crystal & symmetry & functional & remark & unit cell volume (20 atoms) [Å³] \\
\hline
BaMgAl2Ga & F222 & PBEsol & doubtful: it relaxed to a cell whose proportions differ from the given one's by over 8% & 480.2 \\